First-principles data

GaAgMgY (space group F-43m) was studied in r²SCAN, where its bulk modulus equals 71 GPa.

Within evGW0, Ca2CdSb2 (space group Pnma) is found to have a calculated band gap of 0.95 eV.

Sn on Bi's site in Bi6HfO8(PO4)2 (space group C2) (site 4c at 0.01 0 0.35, in the growth that favours it most) was studied in r2SCAN with HSE06 band edges, where its formation energy with Fermi level in mid gap equals 1.87 eV.

Within r²SCAN, Sn12YLa3 (space group P4/mmm) is found to have a bulk modulus of 60 GPa.

Within r²SCAN, Zr3O3N2 (space group Cmc21) (at 600 K) is found to have a lattice thermal conductivity (a) of 5.4 W/(m K), a lattice thermal conductivity (b) of 4.0 W/(m K) and a lattice thermal conductivity (c) of 5.0 W/(m K).

Within GGA-PBEsol, MnFe7N2 (space group I4/mmm) (remark: not the ground state) is found to have a lowest optical phonon at the zone centre (negative if imaginary) of 94.58 cm⁻¹.

Within r2SCAN+rVV10, HNO3 (space group P21/c) is found to have an electron mass (along b) of 2.6 m_e and an electron mass (along c) of 3.9 m_e.

Within PET-OMAD-S (machine-learned potential), Cd3Pt3Sc2Zr (space group Amm2) is found to have a shear modulus (Hill average) of 30.57 GPa, a Young's modulus (Hill average) of 84.46 GPa, a Poisson's ratio (Hill average) of 0.382, a longitudinal speed of sound in a polycrystal of 3.832 km/s, a transverse speed of sound in a polycrystal of 1.676 km/s and an elastic Debye temperature of 212.2 K.